HfZrTi2Se8 (Pmm2), Nb substituting for Ti (site 1 of 2), 1 in 4 by vdW-DF-cx (remark: doubtful: it includes the strain energy of another functional's geometry) -> ΔE_sub 1.28 eV